First-principles data

crystal  symmetry  method  result
In2Si2O7  C2/m  MACE-MPA-0 (machine-learned potential)  conventional cell volume 273.7 Å³; number of atoms in the cell 22; volume per atom 12.44 Å³
C15 ScIr2  Fd-3m  MACE-MPA-0 (machine-learned potential)  volume of the unit cell (Z = 8) 402.2 Å³